First-principles data

HSE12s predicts that CuZnAs [P63mc] has a cell volume (Z = 2) of 109.4 Å³.
DFT-HSE06 predicts that MgCdZn<sub>4</sub>Se<sub>6</sub> [#156] has a cell volume (12 atoms) of 295.1 Å³.
DFT-r2SCAN predicts that Cs<sub>5</sub>Sr<sub>2</sub>Bi<sub>3</sub> [#139] has a volume of the conventional unit cell (Z = 2) of 1029 Å³.
MACE-MPA-0 (machine-learned potential) gives BaSrAu<sub>4</sub>O<sub>8</sub> [#82] a volume of the conventional unit cell of 430.0 Å³ and a number of formula units Z of 2.
PBE+D3(BJ) predicts that B<sub>4</sub>N<sub>3</sub>P [#156] (remark: doubtful: the cell may not be fully relaxed) has a unit cell volume of 182.9 Å³ and a number of atoms in the cell of 16.
DFT-PBEsol predicts that B2 LuCd has a cell volume (Z = 1) of 47.11 Å³ and a volume per atom of 23.56 Å³.
DFT-r2SCAN gives Cu<sub>5</sub>Si<sub>2</sub> [#63] a unit-cell volume (28 atoms) of 349.4 Å³.
DFT (LDA) predicts that BeHg<sub>3</sub>S<sub>4</sub> [#215] has a volume of the unit cell of 171.4 Å³ and a number of atoms in the cell of 8.